NaBiHf2O6 in Imm2 | r2SCAN | formation energy per atom: -2.85 eV atom⁻¹
AuGeP in C2, CB electrons | r2SCAN + spin-orbit coupling (remark: The undoped crystal's own electrons and holes change the coefficient by 10 μV/K or more up to 10¹⁸ per cm³ at 600 K and up to 10¹⁹ at 900 K, and the second set's often at heavier doping and lower temperature too. Those values, of which some even have their sign reversed, hang on the gap, and on giving electrons and holes the same relaxation time. r2SCAN usually makes a gap too narrow. HSE06 gives these bands a gap of 0.57 eV) | absolute Seebeck coefficient S(T = 900 K) at doping level N = 1e+18 cm⁻³: 23 μV K⁻¹ | absolute Seebeck coefficient S(T = 900 K) at doping level N = 1e+19 cm⁻³: -177 μV K⁻¹ | absolute Seebeck coefficient S(T = 900 K) at doping level N = 1e+20 cm⁻³: -248 μV K⁻¹ | absolute Seebeck coefficient S(T = 900 K) at doping level N = 1e+21 cm⁻³: -127 μV K⁻¹
CaAu2Ge in Cmcm | r2SCAN | number of electrons in occupied 5d states per Au atom: 9.7 | Au 5d-band center vs. E_F (occupied states): -4.85 eV | number of electrons in occupied 4s states per Ge atom: 1.7 | Ge 4s-band center vs. E_F (occupied states): -8.66 eV | number of electrons in occupied 4p states per Ge atom: 3.4 | Ge 4p-band center vs. E_F (occupied states): -3.40 eV
RaAuF6 in P-1 | r2SCAN | theoretical energy band gap: 1.25 eV